Computed values

| crystal | space group | case | method | cleavage energy Ecl [J m-2] |
|---|---|---|---|---|
| Au2F8Sn | P-1 | 2D sheet, 1L nanosheet | r2SCAN+D3(BJ)-ATM | 0.28 |
| BrCoTe | C2/m | 2D sheet, 2 layers thick | rVV10 | 0.42 |
| Bi2S2Te | R-3m | 2D sheet, 3 layers thick | r2SCAN+D3(BJ) | 0.32 |
| PtS6SnZr | Cm | 2D sheet, 1L nanosheet | r2SCAN+rVV10 | 0.30 |
| Ag2TcI6 | R-3 | sheet, 2 layers | rVV10 | 0.38 |
| NbS2Se2W | C2/m | 2D sheet, 2 layers thick | rVV10 | 0.49 |
| H6Li2O6Pt | P-3 | 2D sheet, 1L nanosheet | rev-vdW-DF2 | 0.72 |
| GeSb4SnTe8 | Pm | 2D sheet, 1L nanosheet | SevenNet-l3i5+D3(BJ) (machine-learned potential) | 0.49 |
| SeTe3Zr2 | P-3m1 | 2D sheet, 2 layers thick | r2SCAN+D3(BJ) | 0.37 |
| Sn5S8Se2 | C2/m | sheet, 1 layer | r2SCAN+D3(BJ)-ATM | 0.23 |
| Hf3S2Se6Ti | C2/m | 2D sheet, 1L nanosheet | r2SCAN+D3(BJ) | 0.35 |
| CdSn7O8 | Pmm2 | sheet, 1 layer | rVV10 | 0.52 |
| Sn2Se3 (tin sesquiselenide) | P-3m1 | 2D sheet, 2 layers thick | rVV10 | 0.47 |
| Cl3LiZn | Cmc2_1 | 2D sheet, 2 layers thick | CHGNet 0.3.0+D3(BJ) (machine-learned potential) | 0.16 |
| HgSe2Te | C2/m | 2D sheet, 5 layers thick | HSE06+D3 | 0.40 |
| Hf3S10V2 | C2/m | 2D sheet, 1L nanosheet | r2SCAN+D3(BJ) | 0.37 |